Formula, Symmetry, Method, Result
Rh2Sn3S3, "R-3, #148", r2SCAN, occupied S 3p band centre relative to the VBM -4.22 eV
(01-13) MgZn2Se2S surface, "P3m1, #156", r2SCAN, surface formation energy 0.58 J m⁻²